Computed values

Within revPBE, rock-salt europium monotelluride is found to have a cell volume V of 290.8 Å³ and a number of atoms in the cell of 8.
Within PET-OMat-S (machine-learned potential), PtTi4Al5 (P4/m) is found to have a cell volume V of 159.9 Å³, a number of formula units Z of 1 and a volume per atom of 15.99 Å³.
Li4Ni3GaGe2 (R3m) was studied in DFT-r2SCAN, where its unit cell volume (hexagonal axes, Z = 3) equals 369.0 Å³ and its volume per atom equals 12.30 Å³.
Within DFT-PBE, ordered PbZr0.5Ti0.5O3 (P4/mmm) is found to have a unit cell volume of 136.3 Å³ and a number of atoms in the cell of 10.
Within LDA+U, WSO6 (P4mm) (remark: doubtful: it relaxed to a cell whose proportions differ from the given one's by over 8%) is found to have a unit cell volume of 92.43 Å³, a number of atoms in the cell of 8 and a volume per atom of 11.55 Å³.
HfCCl (C2/m) was studied in r²SCAN+rVV10, where its cell volume equals 205.3 Å³ and its number of atoms in the cell equals 12.
Pt2CuGa (P4/mmm) was studied in DFT-r2SCAN, where its volume of the unit cell equals 55.92 Å³ and its number of formula units Z equals 1.
Within r²SCANh, GeSiS4 (I-4) is found to have a unit cell volume of 278.0 Å³ and a number of atoms in the cell of 12.
Within DFT-PBEsol, CaTaNO2 (P4/mmm) is found to have a unit-cell volume of 63.66 Å³ and a number of atoms in the cell of 5.
Within PBE+U, Ba4MnNiO6 (Cc) is found to have a unit cell volume of 864.0 Å³, a number of formula units Z of 4 and a volume per atom of 18.00 Å³.
Within DFT-HSE06, TiCrMn (I4mm) is found to have a unit cell volume of 73.98 Å³ and a number of formula units Z of 2.
Within PET-OMat-S+D3(BJ) (machine-learned potential), ordered Tl2CTe0.5Se0.25S0.25 (R3m) is found to have a conventional cell volume (hexagonal axes, 48 atoms) of 1208 Å³ and a volume per atom of 25.16 Å³.